Simulation summary

Q: What does r2SCAN+U give for Ba1 Lu2 Mn1 O5 (Pnma)?
A: The net moment is 0.00 μB/formula unit.

Q: What does r2SCAN+rVV10 give for Eu1 Mg2 Sb2 (P-3m1)?
A: The net moment is 0.00 μB/formula unit.

Q: What does r²SCAN give for Al2 Mn2 O7 (P2/m) (remark: the magnetic order is undecided)?
A: The net moment is 1.50 μB/formula unit.

Task: estimate the r²SCAN result for Cs4 Pd1 Sn4 (I222).
Answer: net moment 0.00 μB/formula unit

Q: What does r²SCAN give for In2 Y6 Zn1 (P-62m)?
A: The net moment is 4.23 μB/formula unit.

Q: What does r2SCAN+rVV10 give for Cd2Zn3S5 (C2)?
A: The net moment is 0.00 μB/formula unit.

Q: What does r2SCAN+U give for Mn1 O7 Sr3 Ti1 (I4mm)?
A: The net moment is 0.00 μB/formula unit.

Task: estimate the r²SCAN result for Ce1 La2 N4 Th1 (P2/m).
Answer: net moment 0.00 μB/formula unit

Q: What does r²SCAN give for Al4 H3 Si4 Sr4 (P3m1)?
A: The net moment is 0.00 μB/formula unit.

Task: estimate the PBE result for WMoC2 (P63/mmc).
Answer: net moment 0.00 μB/formula unit

Q: What does PBEsol give for Al1 Ga3 Mn4 Nb4 Ru4 (P-43m) (remark: another spin order may be lower)?
A: The net moment is 3.64 μB/formula unit.

Task: estimate the HSE06 result for Bi1 Nb1 O6 Ti1 (P1).
Answer: net moment 0.00 μB/formula unit